First-principles data

[GGA-PBE] LaPt3B (space group P4mm): net moment = 0.00 μB/formula unit
[r²SCAN] BeZrN2 (space group I-42d): total magnetic moment = 0.00 μB per formula unit